{"compound": "chalcopyrite silver aluminum telluride", "method": "GGA-PBEsol", "cell volume V [Å³]": 478.6, "number of formula units Z": 4, "volume per atom [Å³]": 29.91}
{"compound": "Ti5Al2", "space_group": "C2/m", "method": "PET-OMAD-S (machine-learned potential)", "cell volume V [Å³]": 227.0, "number of formula units Z": 2}
{"compound": "LiPdGa2", "space_group": "Fm-3m", "method": "AM05", "cell volume V [Å³]": 226.5, "number of formula units Z": 4}
{"compound": "W2P", "space_group": "P4/nmm, no. 129", "method": "LDA", "cell volume V [Å³]": 85.32, "number of formula units Z": 2, "volume per atom [Å³]": 14.22}
{"compound": "Cu2SiO3", "space_group": "Cmc21, no. 36", "method": "HSE", "cell volume V (Z = 4) [Å³]": 303.6}
{"compound": "lanthanum niobate", "space_group": "P-4m2, no. 115", "method": "MACE-MPA-0+D3(BJ) (machine-learned potential)", "cell volume V [Å³]": 74.61, "number of atoms in the cell": 6}
{"compound": "CuAu-ordered Ga0.5Al0.5N", "space_group": "P-4m2, no. 115", "method": "LDA", "cell volume V [Å³]": 42.75, "number of atoms in the cell": 4, "volume per atom [Å³]": 10.69}
{"compound": "rock salt sodium fluoride", "method": "LDA", "cell volume V [Å³]": 92.53, "number of atoms in the cell": 8}
{"compound": "NbFeAl", "space_group": "Cmcm, no. 63", "method": "BEEF-vdW", "cell volume V (24 atoms) [Å³]": 348.7, "volume per atom [Å³]": 14.53}
{"compound": "B2 CoAl", "space_group": "Pm-3m", "method": "r²SCAN-L", "cell volume V [Å³]": 22.64, "number of formula units Z": 1}
{"compound": "stannite Cu2ZnSiS4", "space_group": "I-42m", "method": "GGA-PBEsol", "remark": "doubtful: it relaxed to a cell whose proportions differ from the given one's by over 8%", "cell volume V (Z = 2) [Å³]": 281.0}
{"compound": "TaAu5", "space_group": "P-62m, no. 189", "method": "r²SCAN", "cell volume V [Å³]": 104.0, "number of formula units Z": 1}
{"compound": "NiPdS3", "space_group": "P21/m", "method": "r²SCAN+rVV10", "cell volume V [Å³]": 194.1, "number of atoms in the cell": 10}
{"compound": "HfW2VN2", "space_group": "P4mm", "method": "LDA", "cell volume V (Z = 1) [Å³]": 70.21, "volume per atom [Å³]": 11.70}
{"compound": "MgCdSi", "space_group": "Pm, no. 6", "method": "r²SCAN", "cell volume V (72 atoms) [Å³]": 1500}
{"compound": "arsenic trioxide", "space_group": "P21, no. 4", "method": "r²SCAN+D4", "cell volume V (Z = 2) [Å³]": 172.8}